First-principles data

CsCuHfS3 (space group Cmcm), reaction: release_S; the RPA on a reaction (on r2SCAN's orbitals, with some energies from r2SCAN) (remark: with the correction of another form of a product); energy to give off solid S by the RPA: 1.83 eV per S atom